Computed values

YCmO4 (R-3m, no. 166) was studied in r2SCAN meta-GGA, where its formation energy per atom including spin-orbit coupling equals -3.111 eV/atom and its density of states at the Fermi level with spin-orbit coupling equals 0.63 per eV per atom.